Calculated properties

Compound & Symmetry & Method & Remark & Formation enthalpy [eV/atom] & experiment \\
\hline
La3Mg7Ge4 & C2/m & DFT (r2SCAN) & - & -0.5 & - \\
cubic mercuric fluoride & - & DFT (LDA) & - & -1.6 & formation enthalpy -400 kJ/mol (298 K) \\
Rb2AgPuBr6 & P21/c & r²SCAN+U & - & -1.7 & - \\
ordered Ge0.1Sn0.9 & R3m & PET-OMat-S (machine-learned potential) & - & 0.0 & - \\
Mg3ZrPt2 & Pmc21 & hybrid DFT (HSE06) & doubtful: it includes the strain energy of another functional's geometry & -0.8 & - \\
Fe3Ni & P2/m & DFT (r2SCAN) & - & 0.0 & - \\
Ba2GaSi & Amm2 & DFT (r2SCAN) & - & -0.5 & - \\
Ni3BIO8 & R-3m & r²SCAN+U & - & -1.1 & - \\
L12-ordered AgCu3 & - & optB86b-vdW & - & 0.1 & - \\
BaCa3Te4 & P4/mmm & rev-vdW-DF2 & - & -1.7 & - \\
CuAu6Al & I4/mmm & DFT (r2SCAN) & - & -0.2 & - \\
MnNiRuGe & F-43m & DFT (r2SCAN) & - & -0.3 & - \\
Ni5Zn2Si & I4/mmm & DFT (r2SCAN) & - & -0.3 & - \\
ordered Mg0.25Zn0.75O & I4/mmm & rev-vdW-DF2 & doubtful: it includes the strain energy of another functional's geometry & -1.8 & - \\
Mn2Pd7Au3 & Fmmm & DFT (r2SCAN) & - & -0.3 & - \\
YPdSn & P-62m & DFT (r2SCAN) & - & -1.0 & - \\